Calculated properties

We ran DFT (r2SCAN) on Sc₂AlP₃ (C222) and found that its unit cell volume (Z = 4) is 580.1 Å³.
When Mg₂SbN₃ (C2/m) is calculated with DFT (r2SCAN), the cell volume V is 256.8 Å³ and the number of formula units Z is 4.